When ordered LiBa₀.₅Sr₀.₅Sb (#164) is calculated with PET-MAD-S 1.6+D3(BJ) (machine-learned potential), the volume of the conventional unit cell is 175.0 Å³ and the number of atoms in the cell is 6. When Ni2RuZnGa2 (Amm2) is calculated with r²SCAN, the unit-cell volume (Z = 2) is 148.9 Å³. When Rb₅Li₄CuMg₂Zn₃TeS₉ (#44) is calculated with r2SCAN+rVV10, the conventional cell volume (50 atoms) is 1121 Å³ and the volume per atom is 22.42 Å³. When HfSb2 (P4/nmm) is calculated with r2SCAN+SOC, the cell volume V (6 atoms) is 145.2 Å³. When CoTe₂ (#205) is calculated with r²SCAN, the unit cell volume (12 atoms) is 259.2 Å³. When HfWO₅ (#107) is calculated with PET-MAD-S 1.6 (machine-learned potential), the volume of the conventional unit cell (Z = 2) is 267.1 Å³ and the volume per atom is 19.08 Å³. When Cu3Au-type PtNi₃ is calculated with PET-OMat-S (machine-learned potential), the unit-cell volume is 48.44 Å³ and the number of atoms in the cell is 4. We ran SevenNet-l3i5+D3(BJ) (machine-learned potential) on Cu₃PS₄ (#31) and found that its cell volume V (16 atoms) is 267.2 Å³ and its volume per atom is 16.70 Å³. We ran vdW-DF2 on Ba₂Al (#139) and found that its volume of the conventional unit cell (Z = 2) is 282.9 Å³. When Cs₂SnBi₂ (#72) is calculated with r2SCAN+rVV10, the cell volume (20 atoms) is 975.4 Å³. When ordered Cd₀.₆Zn₀.₄Te₀.₂Se₀.₈ (#8) is calculated with HSE06, the unit cell volume is 551.6 Å³ and the number of atoms in the cell is 20. We ran r²SCAN on Sc₂CrNi₉ (#123) and found that its unit cell volume is 143.0 Å³ and its number of formula units Z is 1.